First-principles data

At the r2SCAN level, Re3As7 [Im-3m] shows a resistivity rise at 300 K of 0.36 % per K, a resistivity at 77 K of 72 μΩ cm, a resistivity of 8nm wire along best of three axes at 300 K of 480 μΩ cm, a current weighted mean free path at 300 K of 0.96 nm, a Drude lifetime at 300 K of 3.9 fs and an electronic thermal conductivity by Wiedemann Franz at 300 K of 1.7 W/(m K).

At the r2SCAN level, La3MgNi8 [R3m, #160] shows a resistivity rise at 300 K of 0.35 % per K, a resistivity at 77 K of 12 μΩ cm, a resistivity of 8nm wire along best of three axes at 300 K of 81 μΩ cm, a current weighted mean free path at 300 K of 4.4 nm, a Drude lifetime at 300 K of 17 fs and an electronic thermal conductivity by Wiedemann Franz at 300 K of 11 W/(m K).

According to r2SCAN, In2Ni3S2 [R-3m, #166] has a resistivity rise at 300 K of 0.38 % per K, a resistivity at 77 K of 3.8 μΩ cm, a resistivity of 8nm wire along best of three axes at 300 K of 40 μΩ cm, a current weighted mean free path at 300 K of 8.9 nm, a Drude lifetime at 300 K of 18 fs and an electronic thermal conductivity by Wiedemann Franz at 300 K of 29 W/(m K).

According to r2SCAN, Al6CoGe2 [P-62m, #189] has a resistivity rise at 300 K of 0.37 % per K, a resistivity at 77 K of 2.2 μΩ cm, a resistivity of 8nm wire along best of three axes at 300 K of 18 μΩ cm, a current weighted mean free path at 300 K of 14 nm, a Drude lifetime at 300 K of 14 fs and an electronic thermal conductivity by Wiedemann Franz at 300 K of 51 W/(m K).